Calculated properties

* haidingerite (CaHAsO4·H2O): r2SCAN+rVV10 with HSE06 band edges (remark: only lower bounds) p-type doping limit above the VBM 2.18 eV
* Cd2SnGeP4 (I-4): r2SCAN with HSE06 band edges p-type doping limit above the VBM 0.16 eV, n-type doping limit (E_CBM − EF) -0.16 eV
* WSeS (P-6m2): r2SCAN+rVV10 with HSE06 band edges (remark: only lower bounds) p-type doping limit above the VBM -1.76 eV, n-type doping limit (E_CBM − EF) -1.43 eV
* sphalerite-type CdTe: r2SCAN+rVV10 with HSE06 band edges p-type doping limit above the VBM -0.25 eV, n-type doping limit (E_CBM − EF) -0.28 eV
* Cu2MgSnSe4 (I-4): r2SCAN with HSE06 band edges p-type doping limit above the VBM 0.25 eV, n-type doping limit (E_CBM − EF) 0.25 eV